Calculated properties

- ScCuSrTeSe2 (Cmcm, no. 63): hybrid DFT (HSE06) calculated least direct gap 1.25 eV, calculated band gap with spin-orbit coupling 1.01 eV, calculated least direct gap with spin-orbit coupling 1.12 eV
- SnAgBr3 (P2_1/m, no. 11): r2SCAN+rVV10 calculated least direct gap 2.69 eV, calculated band gap with spin-orbit coupling 2.49 eV
- Y3InS6 (R3): hybrid DFT (HSE06) calculated least direct gap 3.08 eV
- Na2PbPuS4 (P2/m): DFT (r2SCAN) calculated least direct gap 0.47 eV, calculated band gap with spin-orbit coupling 0.32 eV